DyRh2Ge2 (space group I4/mmm, tetragonal); DFT-r2SCAN; width of hyperbolic range: 0.00 eV; mean interband ε2 from 800 to 2500 nm: 31